Task: estimate the hybrid DFT (HSE06) result for Co2N (Pbcn).
Answer: volume of the unit cell 104.0 Å³ and number of formula units Z 4

Q: What does hybrid DFT (HSE06) give for As3 B1 O6 (P2<sub>1</sub>, #4)?
A: The unit cell volume is 360.0 Å³ and the number of atoms in the cell is 20.

Q: What does DFT (LDA) give for Au3 Ba2 Ga1 (Pmm2, #25)?
A: The volume of the conventional unit cell (6 atoms) is 158.3 Å³ and the volume per atom is 26.38 Å³.

Task: estimate the r2SCAN-L result for Mg1 O8 P2 Sn1 (C2/m, #12).
Answer: unit cell volume 272.7 Å³ and number of atoms in the cell 24